Calculated properties

Ti-Au-Zn compound TiAuZn$_2$ (P4/mmm) | HSE | wavenumber of the lowest-lying optical phonon at the Brillouin zone centre (negative if imaginary) 94.96 cm⁻¹
AuGeTe$_4$ (C2/m), +2.4% biaxial strain in the (010) plane | MACE-MPA-0 (machine-learned potential) | wavenumber of the lowest-lying optical phonon at the Brillouin zone centre (negative if imaginary) 41.54 cm⁻¹
calcium cadmium oxide Ca$_3$CdO$_4$ (Pmmm), -1.5% biaxial strain in the (001) plane, other dimensions held | GGA-PBEsol | wavenumber of the lowest-lying optical phonon at the Brillouin zone centre (negative if imaginary) 110.7 cm⁻¹ | mean electronic dielectric constant ε$_∞$ 4.344 | polarization-averaged long-wavelength refractive index 2.084
AgTeF$_6$ (Fm-3m), +2.4% biaxial strain in the (111) plane, other dimensions held | HSE | wavenumber of the lowest-lying optical phonon at the Brillouin zone centre (negative if imaginary) 49.06 cm⁻¹
LaYMn$_2$Co$_2$As$_4$ (C222), on the lattice of LaYMn2Co2P4 | MACE-MPA-0 (machine-learned potential) | wavenumber of the lowest-lying optical phonon at the Brillouin zone centre (negative if imaginary) 88.85 cm⁻¹
Au$_2$InBS$_4$ (I-4) | PET-OMAD-S (machine-learned potential) | wavenumber of the lowest-lying optical phonon at the Brillouin zone centre (negative if imaginary) -43.04 cm⁻¹
Ti-Rh compound TiRh$_5$ (Cmmm) | MACE-MPA-0 (machine-learned potential) | wavenumber of the lowest-lying optical phonon at the Brillouin zone centre (negative if imaginary) 128.8 cm⁻¹
magnesium scandium oxide MgSc$_2$O (R-3m) | GGA-PBEsol | wavenumber of the lowest-lying optical phonon at the Brillouin zone centre (negative if imaginary) 126.3 cm⁻¹ | phonon resistivity ρ$_{ph}$ perpendicular to c at room temperature 44.23 μΩ·cm | 300 K lattice-scattering resistivity along c 63.10 μΩ·cm | e-ph coupling constant 0.363 | electronic mean free path at room temperature 5.155 nm
Pd2InGa (P4/mmm) | GGA-PBEsol | wavenumber of the lowest-lying optical phonon at the Brillouin zone centre (negative if imaginary) 78.46 cm⁻¹ | phonon resistivity ρ$_{ph}$ perpendicular to c at room temperature 17.66 μΩ·cm | 300 K lattice-scattering resistivity along c 18.91 μΩ·cm | e-ph coupling constant 0.765 | electronic mean free path at room temperature 5.445 nm
Mg-Sc-Sn compound Mg$_2$ScSn (P4/mmm) | DFT-LDA | wavenumber of the lowest-lying optical phonon at the Brillouin zone centre (negative if imaginary) 147.0 cm⁻¹
niobium germanide NbGe$_2$ (I4/mmm) | r²SCAN | wavenumber of the lowest-lying optical phonon at the Brillouin zone centre (negative if imaginary) 155.6 cm⁻¹
lead tin oxide Pb$_3$SnO$_6$ (R-3), at 1.5 GPa | HSE | wavenumber of the lowest-lying optical phonon at the Brillouin zone centre (negative if imaginary) 61.39 cm⁻¹